First-principles data

Q: What does r2SCAN+rVV10 give for Rb3InNp3S8 [R-3m]?
A: The energy above the ground-state hull is 50 meV/atom, the E_coh per atom is 4.64 eV atom⁻¹, the DOS at the Fermi level is 0.21 per eV per atom, the bare Sommerfeld coefficient is 7.3 mJ/(mol K²), the D_calc is 5.09 g/cc and the energy of formation including the spin-orbit interaction is -1.651 eV atom⁻¹.

Q: What does DFT (r2SCAN) give for Ni3O4 [#227]?
A: The energy above the ground-state hull is 0.0 meV/atom, the E_coh per atom is 4.74 eV atom⁻¹, the DOS at the Fermi level is 0.45 per eV per atom, the bare Sommerfeld coefficient is 7.42 mJ/(mol K²) and the D_calc is 5.98 g/cc.

Task: estimate the DFT (r2SCAN) result for NdNi9Si2 [I41/amd].
Answer: energy above the ground-state hull 0.0 meV/atom, DOS at the Fermi level 0.59 per eV per atom, bare Sommerfeld coefficient 16.7 mJ/(mol K²) and D_calc 8.30 g/cc

Task: estimate the DFT (r2SCAN) result for Ba2Pt6SnGe [#12].
Answer: energy above the ground-state hull 24 meV/atom, E_coh per atom 5.27 eV atom⁻¹, DOS at the Fermi level 0.27 per eV per atom, bare Sommerfeld coefficient 6.4 mJ/(mol K²), D_calc 11.83 g/cc and energy of formation including the spin-orbit interaction -0.696 eV atom⁻¹

Q: What does DFT (r2SCAN) give for YZn4 [#139]?
A: The energy above the ground-state hull is 91 meV/atom, the E_coh per atom is 2.28 eV atom⁻¹, the DOS at the Fermi level is 0.23 per eV per atom, the bare Sommerfeld coefficient is 2.70 mJ/(mol K²) and the D_calc is 6.78 g/cc.

Task: estimate the DFT (r2SCAN) result for Ca2YInO [#123].
Answer: energy above the ground-state hull 0.0 meV/atom, E_coh per atom 4.32 eV atom⁻¹, DOS at the Fermi level 0.07 per eV per atom, bare Sommerfeld coefficient 0.85 mJ/(mol K²) and D_calc 4.47 g/cc

Q: What does DFT (r2SCAN) give for ZrAg4 [#62]?
A: The energy above the ground-state hull is 14 meV/atom, the E_coh per atom is 3.47 eV atom⁻¹, the DOS at the Fermi level is 0.43 per eV per atom, the bare Sommerfeld coefficient is 5.10 mJ/(mol K²) and the D_calc is 9.64 g/cc.

Q: What does DFT (r2SCAN) give for MgFe4Ge6 [#121]?
A: The energy above the ground-state hull is 138 meV/atom, the E_coh per atom is 3.91 eV atom⁻¹, the DOS at the Fermi level is 0.13 per eV per atom, the bare Sommerfeld coefficient is 3.5 mJ/(mol K²) and the D_calc is 6.76 g/cc.

Task: estimate the r2SCAN+rVV10 result for Ag2PdCl5 [#63].
Answer: energy above the ground-state hull 23 meV/atom, E_coh per atom 2.82 eV atom⁻¹, DOS at the Fermi level 0.09 per eV per atom, bare Sommerfeld coefficient 1.68 mJ/(mol K²) and D_calc 4.30 g/cc

Q: What does r2SCAN+rVV10 give for Zr4TiTe8 [#166]?
A: The energy above the ground-state hull is 53 meV/atom, the E_coh per atom is 4.76 eV atom⁻¹, the DOS at the Fermi level is 0.45 per eV per atom, the bare Sommerfeld coefficient is 13.7 mJ/(mol K²), the D_calc is 6.40 g/cc and the energy of formation including the spin-orbit interaction is -0.991 eV atom⁻¹.

Q: What does DFT (r2SCAN) give for SrRhPdGa2 [#119]?
A: The energy above the ground-state hull is 20 meV/atom, the E_coh per atom is 4.15 eV atom⁻¹, the DOS at the Fermi level is 0.38 per eV per atom, the bare Sommerfeld coefficient is 4.50 mJ/(mol K²) and the D_calc is 7.42 g/cc.

Task: estimate the DFT (r2SCAN) result for MgRhTeO6 [#163].
Answer: energy above the ground-state hull 57 meV/atom, E_coh per atom 4.39 eV atom⁻¹, DOS at the Fermi level 0.34 per eV per atom, bare Sommerfeld coefficient 7.11 mJ/(mol K²), D_calc 5.80 g/cc and energy of formation including the spin-orbit interaction -1.439 eV atom⁻¹

Q: What does DFT (r2SCAN) give for Mg7In2Ga [P3m1]?
A: The energy above the ground-state hull is 47 meV/atom, the E_coh per atom is 2.05 eV atom⁻¹, the DOS at the Fermi level is 0.32 per eV per atom, the bare Sommerfeld coefficient is 7.6 mJ/(mol K²) and the D_calc is 3.35 g/cc.

Task: estimate the DFT (r2SCAN) result for Ni4Pt7Al [#2].
Answer: energy above the ground-state hull 81 meV/atom, E_coh per atom 5.42 eV atom⁻¹, DOS at the Fermi level 0.84 per eV per atom, bare Sommerfeld coefficient 23.9 mJ/(mol K²), D_calc 16.35 g/cc and energy of formation including the spin-orbit interaction -0.244 eV atom⁻¹

Task: estimate the DFT (r2SCAN) result for CoIr3 [Pm-3m].
Answer: energy above the ground-state hull 42 meV/atom, E_coh per atom 6.48 eV atom⁻¹, DOS at the Fermi level 0.90 per eV per atom, bare Sommerfeld coefficient 8.52 mJ/(mol K²), D_calc 19.49 g/cc and energy of formation including the spin-orbit interaction 0.032 eV atom⁻¹

Q: What does DFT (r2SCAN) give for Ca2Pd7In12 [P-6]?
A: The energy above the ground-state hull is 63 meV/atom, the E_coh per atom is 3.48 eV atom⁻¹, the DOS at the Fermi level is 0.34 per eV per atom, the bare Sommerfeld coefficient is 17.0 mJ/(mol K²) and the D_calc is 8.22 g/cc.